First-principles data

Q: What does r2SCAN+rVV10 give for BaAg₂GeSe₂S₂ in Fmm2, No. 42?
A: The hole effective mass along b is 0.39 m0, the effective mass of holes in the a direction is 0.43 m0 and the c-axis hole mass mh,c is 0.87 m0.

Q: What does r2SCAN give for NaHf2(AsO4)3 in R-3c?
A: The hole effective mass mh* in the (001) plane is 1.8 m0 and the c-axis hole mass mh,c is 7.3 m0.